Simulation summary

According to r2SCAN meta-GGA, HoRuB4 (No. 55) has a d_NN(B–B) of 1.71 angstrom, a shortest Ru–B distance of 2.24 angstrom and a shortest Ho–B distance of 2.63 angstrom.

According to r2SCAN+U+rVV10, V3SI3Br4 (No. 8) has a shortest V–S distance of 2.36 angstrom, a shortest V–Br distance of 2.55 angstrom and a shortest V–I distance of 2.74 angstrom.

According to r2SCAN+rVV10, C15H11MnN12 (No. 2) has a shortest C–H distance of 1.08 angstrom, a d_NN(N–N) of 1.15 angstrom, a shortest C–N distance of 1.33 angstrom and a shortest Mn–N distance of 1.96 angstrom.

According to r2SCAN meta-GGA, Mn4BiSb3 (No. 25) has a shortest Mn–Sb distance of 2.79 angstrom and a shortest Mn–Bi distance of 2.87 angstrom.